First-principles data

r2SCAN gives Pd4GaBi5 (C2/m) an unscreened free-carrier plasma energy ħω_p of 4.11 eV, a lowest of the three principal unscreened plasma energies of 2.98 eV, a lowest volume plasmon energy Ep of 11.48 eV, a LSPR quality factor −ε′/ε″ (λ = 633 nm) of 0.33, a solar absorptance αs (opaque) of 37 % and a visible transmittance T_vis at a film thickness of 10 nm of 22 %.
r2SCAN+rVV10 gives Y6As2TeSe3 (C2/m) a lightness (L*) of 43, a CIELAB a* of 11, a colour coordinate b* of -14 and a CIELAB chroma of 18.
PBEsol predicts that TiSiSe (P4/nmm) has a lowest zone-centre optic mode frequency (negative when imaginary) of 137.9 cm-1.
r2SCAN+rVV10 gives a-(SnO2)0.713(In2O3)0.149(ZnO)0.138 (remark: a learned potential made the glass) a Cahill-Pohl minimum thermal conductivity at 300 K of 0.94 W/m·K, a high-temperature k_min from the Cahill model of 1.1 W/m·K, a longitudinal sound velocity of 5.15 km/s and a vT of 2.64 km/s.
In the lab, unstrained Ag3Sn (Cu3Ti type (oP8), Pmmn) shows a density of 9.93 g/cm³. r2SCAN predicts that ε-Ag3Sn (+1.5% uniaxial strain along [010]) has a volumetric mass density of 9.713 g/cm^3, a mean NN distance of 2.951 Å, a minimum first-shell coordination distance d_min of Ag of 2.942 Å, a distance from silver to the furthest atom in its first coordination sphere of 3.056 Å and an average strain perpendicular to the loading direction of -0.535 %.
r2SCAN gives Ba3SrTa2O9 (P-3m1) a Pugh's ratio B/G of 1.81, a longitudinal wave speed cL of 5.13 km/s, a sound velocity vT (shear mode) of 2.89 km/s, an average sound speed v_avg of 3.22 km/s, a Debye temperature of 384 K and a theoretical minimum κL of 0.98 W/m·K.
r2SCAN predicts that Ru3CuGa4 (Pmmm) has a Ru 4d PDOS at EF (states/eV/Ru atom) of 0.42, a Cu 3d PDOS at EF (states/eV/Cu atom) of 0.043, a Ga 4s PDOS at EF (states/eV/Ga atom) of 0.010 and a Ga 4p PDOS at EF (states/eV/Ga atom) of 0.096.
r2SCAN+rVV10 predicts that Sm2Te2S (Cmcm) (remark: 4f levels left out) has a hull distance of 10 meV per atom, a volumetric mass density of 6.58 g/cm^3 and a heat of formation with spin-orbit effects included of -1.933 eV per atom.